Hf2TiNi2Pd2As4 (No. 6)
functional: r²SCAN
ρλ product along the least favorable axis: 338 ×10⁻¹⁶ Ω m²